Computed values

DFT-HSE06 run on rock salt CaTe (210) [Fm-3m, No. 225], top layer CaTe, then CaTe, from the bulk band edges finished: surface ionisation energy = 4.98 eV
DFT-HSE06 run on double perovskite Ca2ScSbO6 (001), top layer 2 O, then ScSb, from the bulk band edges finished: surface ionisation energy = 7.27 eV
vdW-DF3-opt2 run on trigonal Cs3ClBr2 (10-10) [P-3m1, No. 164], 17.4 Å slab finished: surface ionisation energy = 4.86 eV
DFT-r2SCAN run on Cs3NaMo2O8 [P-3m1], (01-11) surface, ending in half a plane of Cs over O, from the bulk band edges finished: surface ionisation energy = 5.56 eV